- SnSe2 [Fd-3m]: r2SCAN+rVV10 mean Bader basin volume (Sn) 16.6 Å³, mean Bader basin volume (Se) 31.5 Å³
- barium trisulfide [P-42_1m], temperature: 600 K: r2SCAN+rVV10 lattice thermal conductivity 1.1 W/(m K), isotopically pure lattice thermal conductivity 1.1 W/(m K), lattice thermal conductivity in 100 nm grains 0.84 W/(m K), lattice thermal diffusivity 0.68 mm²/s, isochoric heat capacity 1.64 MJ/(m³ K), heat capacity weighted anharmonic linewidth percent of frequency 7.7